Compound  Space group  System  Method  Cleavage energy [meV/Å^2]  Mean tensile surface stress (τ11 + τ22)/2 [N/m]
Th(C2O4)2·2H2O  C2/c  (100) surface, ending in H over H, half a plane of O and O  r2SCAN+rVV10  33.2  0.2